First-principles data

- yttrium niobium carbide YNbC2 (space group P-6m2): r²SCAN magnetic moment 0.00 μB per formula unit
- MnCo3Pt12 (space group P4/mmm): r²SCAN total spin moment per formula unit 13.99 μB